Computed values

Formula & Space group & Method & Result \\
\hline
WAs6O12 & R-3 & DFT-r2SCAN & cell volume V (hexagonal axes, 57 atoms) 878.9 Å³ \\
PdPtSe4 & P2/m & AM05 & cell volume V (6 atoms) 123.2 Å³ \\
InAl7As5Bi3 & R3m & DFT-PBEsol & cell volume V (hexagonal axes) 1281 Å³; number of formula units Z 3; volume per atom 26.69 Å³ \\
Au & - & DFT-PBE & cell volume V 71.67 Å³; number of atoms in the cell 4 \\